Within DFT (r2SCAN), Gd2Ir2Be (Immm, no. 71) is found to have a wavelength (dip in reflectance) of 610 nm and a reflectance (dip in reflectance) of 45 %.

Within DFT (r2SCAN), SrAg (Cmcm, no. 63) is found to have a wavelength (dip in reflectance) of 530 nm and a reflectance (dip in reflectance) of 58 %.

Hf4C2SbAs (P-6m2) was studied in DFT (r2SCAN), where its wavelength (dip in reflectance) equals 400 nm and its reflectance (dip in reflectance) equals 36 %.

Within DFT (r2SCAN), CaScAs (I4/mmm, no. 139) is found to have a wavelength (dip in reflectance) of 590 nm and a reflectance (dip in reflectance) of 23 %.

ScRuIrAl (F-43m, no. 216) was studied in DFT (r2SCAN), where its wavelength (dip in reflectance) equals 450 nm and its reflectance (dip in reflectance) equals 31 %.